Simulation summary

| formula | symmetry | theory | remark | result |
|---|---|---|---|---|
| Al0.54Hf0.46O1.32N0.27 glass | - | r²SCAN+rVV10 | a learned potential made the glass; this method failed its lab check; its conductivities tend to be low | Allen-Feldman thermal conductivity at 300 K 0.856 W/(m K); thermal diffusivity at 300 K 0.349 mm²/s |
| CaCd2O4Zn (01-15) surface | R-3m | DFT-r2SCAN | - | surface energy 0.84 J/m² |
| La5CrPb3 | P-62m | DFT-r2SCAN | - | net magnetic moment 0.00 μB per atom |
| Ag3LaSr | Cmcm | DFT-r2SCAN | - | bulk modulus 45 GPa |
| NiSbSi | P21/c | DFT-r2SCAN | - | interband ε2 (0.5 eV) 15; interband ε2 (0.75 eV) 18; interband ε2 (1 eV) 23; interband ε2 (1.25 eV) 29; interband ε2 (1.5 eV) 35; interband ε2 (2 eV) 38 |
| Li2MnNiO8Ti2 | C2/m | DFT-HSE06 | - | sizes of the largest moments within atomic spheres (Mn) 2.66 μB; sizes of the largest moments within atomic spheres (Ni) 1.68 μB |
| B12Sc | Fm-3m | LDA+SOC | - | density of states within about 0.4 eV of the Fermi level 0.081 states/eV per atom |
| Ga2RuSc3 | P4/mmm | DFT-r2SCAN | - | plasma frequency 3.87 eV; rms Fermi velocity 4.90 ×10⁵ m/s; resistivity times mean free path 18.4 ×10⁻¹⁶ Ω m²; lowest plasma frequency 3.83 eV; highest plasma frequency 3.89 eV; resistivity times mean free path along best axis 18.2 ×10⁻¹⁶ Ω m² |